First-principles data

r2SCAN+rVV10 gives tetragonal ZrZnTe in P4/nmm, No. 129 a heat of formation of -0.51 eV atom⁻¹.

PET-OMAD-S (machine-learned potential) gives HfNbN2 in P-6m2 a heat of formation of -1.61 eV atom⁻¹.

r2SCAN+rVV10 predicts that orthorhombic MoBa3O3N2 in Fmm2, No. 42 has a heat of formation of -2.18 eV atom⁻¹.

r²SCAN gives SrBiI in P4/nmm a heat of formation of -1.35 eV atom⁻¹.

r²SCAN predicts that double perovskite WMgBa2O6 has a heat of formation of -3.02 eV atom⁻¹.

GGA-PBEsol predicts that cubic RhScLiGe in F-43m, No. 216 has a heat of formation of -0.75 eV atom⁻¹.

r2SCAN+rVV10 gives SrCa2Cl6 in Immm a heat of formation of -2.81 eV atom⁻¹.

GGA-PBE predicts that orthorhombic Cd2PdNd in Cmcm, No. 63 has a heat of formation of -0.56 eV atom⁻¹.

r²SCAN predicts that rhombohedral Ti4H5 in R-3m, No. 166 has a heat of formation of -0.40 eV atom⁻¹.

As measured, ZnSe (F-43m) has a formation enthalpy of -163 kJ/mol (298 K). r²SCAN predicts that zinc blende ZnSe in F-43m, No. 216 has a heat of formation of -0.85 eV atom⁻¹.

r2SCAN+rVV10 gives tetragonal Cu2K2ClF5 in P4/mbm, No. 127 a heat of formation of -2.22 eV atom⁻¹.

r2SCAN+rVV10 gives monoclinic Cu2AgNa3O6 in C2/m, No. 12 a heat of formation of -1.06 eV atom⁻¹.

r²SCAN gives rhombohedral Pb2CaTeO6 in R-3, No. 148 a heat of formation of -1.73 eV atom⁻¹.

GGA-PBE gives AlZrC2 in R-3m a heat of formation of -0.09 eV atom⁻¹.

r2SCAN+rVV10 predicts that tetragonal ZnBaAsF in P4/nmm, No. 129 has a heat of formation of -2.14 eV atom⁻¹.

optB86b-vdW predicts that Pb2HgBr6 in P-1 has a heat of formation of -0.74 eV atom⁻¹.

r²SCAN gives rhombohedral Li5CsSb2 in R-3m, No. 166 a heat of formation of -0.68 eV atom⁻¹.

r²SCAN predicts that Mn2Fe2BeB4 in Immm has a heat of formation of -0.29 eV atom⁻¹.

PET-OMat-S (machine-learned potential) gives trigonal InScN2 in P3m1, No. 156 a heat of formation of -0.85 eV atom⁻¹.

r2SCAN+rVV10 gives Tl3NbTe4 in P63 a heat of formation of -0.31 eV atom⁻¹.

r²SCAN gives trigonal MgGeAs2 in P3m1, No. 156 (remark: doubtful) a heat of formation of -0.23 eV atom⁻¹.

r²SCAN gives tetragonal AlLiSe2 in I-42d, No. 122 a heat of formation of -1.27 eV atom⁻¹.

r²SCAN gives LiRuGe in I4/mmm a heat of formation of -0.20 eV atom⁻¹.

r²SCAN predicts that hexagonal Rh6ThAs4 in P-6m2, No. 187 has a heat of formation of -0.73 eV atom⁻¹.